Computed values

## Hf3Rh2Pd (P4/mmm)
r2SCAN results
density of states at the Fermi energy including spin-orbit interaction: 0.81 per eV per atom

## cubic PdSbAs (No. 198)
r2SCAN results
density of states at the Fermi energy including spin-orbit interaction: 0.24 per eV per atom

## orthorhombic Y5Sb2P (No. 62)
r²SCAN+rVV10 results
density of states at the Fermi energy including spin-orbit interaction: 0.52 per eV per atom

## Bi2CuMnS5 (Cmc21)
r2SCAN results
density of states at the Fermi energy including spin-orbit interaction: 0.26 per eV per atom

## tetragonal MgIn5Sn (No. 123)
r2SCAN results
density of states at the Fermi energy including spin-orbit interaction: 0.41 per eV per atom

## monoclinic Ce2UTaN6 (No. 14)
r2SCAN results
density of states at the Fermi energy including spin-orbit interaction: 0.54 per eV per atom

## hexagonal Sc3Ru3Sn2Si (No. 189)
r2SCAN results
density of states at the Fermi energy including spin-orbit interaction: 0.29 per eV per atom

## tetragonal Sc2AuAl (No. 123)
r2SCAN results
density of states at the Fermi energy including spin-orbit interaction: 0.52 per eV per atom

## CoAuSb6 (C2/m)
r²SCAN+rVV10 results
density of states at the Fermi energy including spin-orbit interaction: 0.55 per eV per atom

## tetragonal TaV2Au2 (No. 139)
r2SCAN results
density of states at the Fermi energy including spin-orbit interaction: 0.59 per eV per atom

## Fe6IrPt5 (Immm)
r2SCAN results
density of states at the Fermi energy including spin-orbit interaction: 0.36 per eV per atom
cohesive energy per atom with spin-orbit coupling (SOC): 5.27 eV/atom

## tetragonal Hf2VPd (No. 123)
r2SCAN results
density of states at the Fermi energy including spin-orbit interaction: 0.82 per eV per atom

## triclinic Ta2Nb4W (No. 2)
r2SCAN results
density of states at the Fermi energy including spin-orbit interaction: 1.15 per eV per atom
cohesive energy per atom with spin-orbit coupling (SOC): 6.87 eV/atom

## VAsTe4 (C2/m)
r²SCAN+rVV10 results
density of states at the Fermi energy including spin-orbit interaction: 0.27 per eV per atom

## orthorhombic Ca3Pt2Ag (No. 65)
r2SCAN results
density of states at the Fermi energy including spin-orbit interaction: 0.30 per eV per atom

## TaV2Sn (P4/mmm)
r2SCAN results
density of states at the Fermi energy including spin-orbit interaction: 0.77 per eV per atom

## tetragonal La2Pt4AuSi3 (No. 115)
r2SCAN results
density of states at the Fermi energy including spin-orbit interaction: 0.45 per eV per atom

## FeIBr5 (C2/c)
r²SCAN+U+rVV10 results
density of states at the Fermi energy including spin-orbit interaction: 0.23 per eV per atom

## monoclinic La6Bi3SbTe2 (No. 12)
r²SCAN+rVV10 results
density of states at the Fermi energy including spin-orbit interaction: 0.39 per eV per atom

## orthorhombic Mg5HfRh6 (No. 65)
r2SCAN results
density of states at the Fermi energy including spin-orbit interaction: 0.38 per eV per atom
cohesive energy per atom with spin-orbit coupling (SOC): 4.50 eV/atom

## K2ScPaSe4 (P2/m)
r²SCAN+rVV10 results
density of states at the Fermi energy including spin-orbit interaction: 0.44 per eV per atom

## monoclinic Mg5In5Sn2 (No. 12)
r2SCAN results
density of states at the Fermi energy including spin-orbit interaction: 0.37 per eV per atom

## tetragonal Hf4NiRh (No. 97)
r2SCAN results
density of states at the Fermi energy including spin-orbit interaction: 1.31 per eV per atom
cohesive energy per atom with spin-orbit coupling (SOC): 6.11 eV/atom

## monoclinic Pd2VTe4 (No. 12)
r2SCAN results
density of states at the Fermi energy including spin-orbit interaction: 0.54 per eV per atom

## PuRh2Si2 (I4/mmm)
r2SCAN results
density of states at the Fermi energy including spin-orbit interaction: 0.53 per eV per atom

## tetragonal BiUTe (No. 129)
r²SCAN+rVV10 results
density of states at the Fermi energy including spin-orbit interaction: 0.48 per eV per atom

## Ta4Nb3Re (P4/mmm)
r2SCAN results
density of states at the Fermi energy including spin-orbit interaction: 1.01 per eV per atom

## rhombohedral Sc2SnP (No. 166)
r2SCAN results
density of states at the Fermi energy including spin-orbit interaction: 0.36 per eV per atom

## Ti2Ta2Ir (I4/mmm)
r2SCAN results
density of states at the Fermi energy including spin-orbit interaction: 0.92 per eV per atom
cohesive energy per atom with spin-orbit coupling (SOC): 6.56 eV/atom

## MgIn4Sn (C2/c)
r2SCAN results
density of states at the Fermi energy including spin-orbit interaction: 0.42 per eV per atom

## orthorhombic Zr2TiIr2In3 (No. 38)
r2SCAN results
density of states at the Fermi energy including spin-orbit interaction: 0.28 per eV per atom

## orthorhombic WCrAl (No. 62)
r2SCAN results
density of states at the Fermi energy including spin-orbit interaction: 0.08 per eV per atom
cohesive energy per atom with spin-orbit coupling (SOC): 4.91 eV/atom